Task: estimate the revPBE result for L12 PtNi3 in Pm-3m.
Answer: magnetic moment 2.56 μB/formula unit

Q: What does r2SCAN give for Ti4CN3 in Amm2 (remark: another spin order may be lower)?
A: The net magnetic moment is 1.70 μB per formula unit.

Q: What does LDA (VWN) give for CdBeTiPb2 in P4/nmm (remark: doubtful)?
A: The magnetic moment is 0.00 μB/formula unit.

Q: What does LDA give for ErAu5 in F-43m (remark: another spin order may be lower)?
A: The net moment is 2.37 μB/formula unit.

Task: estimate the PBEsol result for Ba2MnCrO6 in P4/mmm (remark: not the ground state).
Answer: total magnetic moment 4.98 μB/formula unit

Task: estimate the r²SCAN+rVV10 result for Mg2Cd3Se5 in I-4m2.
Answer: total spin moment 0.00 μB/formula unit

Task: estimate the r2SCAN result for YZr2Ta3C6 in C2/m.
Answer: magnetic moment 0.00 μB/formula unit

Q: What does PBEsol give for YCo in P6_3/mmc (remark: other calculations of this phase find no net moment)?
A: The net magnetic moment is 0.53 μB per formula unit.

Q: What does r2SCAN give for BiPd2Te2 in P63/mmc?
A: The total magnetic moment is 0.00 μB per formula unit.

Q: What does PBE0 give for CePt2 in Fd-3m (remark: in its own antiferromagnetic order)?
A: The M_tot is 0.00 μB per formula unit.

Task: estimate the r²SCAN+rVV10 result for K3SbSeS3 in R3c.
Answer: net magnetic moment 0.00 μB per formula unit

Task: estimate the HSE06 result for iron oxyfluoride in Cm.
Answer: magnetic moment per formula unit 0.00 μB

Q: What does r2SCAN give for SiPN3 in Pna2_1?
A: The magnetic moment is 0.00 μB per formula unit.

Q: What does r2SCAN give for PdRhTe in Pnma?
A: The net moment per formula unit is 0.00 μB.

Task: estimate the HSE06 result for RbBiO2 in C2/c.
Answer: net moment 0.00 μB/formula unit

Q: What does PBEsol give for HfTiMn2Cu8Ga4 in I4/mmm (remark: another spin order may be lower)?
A: The total spin moment is 7.52 μB per formula unit.